DFT results

wurtzite aluminium nitride, scandium replacing aluminum paired with boron replacing aluminum / PBE0 / (+1/0) CTL above the VBM 1.21 eV / (0/-1) CTL above the VBM 5.91 eV
Li3LaBi2 (P-3m1), at 600 K / r²SCAN / frequency ω at which the normalized cumulative κL reaches 50% 39 cm⁻¹ / frequency ω at which the normalized cumulative κL reaches 90% 72 cm⁻¹
Mn3PdC (Pm-3m) / r²SCAN (remark: not the ground state) / min. optical phonon freq. at Γ (imag. as negative) 133.8 cm⁻¹
GaAl3N4 (Pm) / r²SCAN / electron m* (∥ b) 0.29 m0 / electron effective mass along a direction 33° from [001] 0.29 m0 / me* at 33° from the (100) plane normal 0.31 m0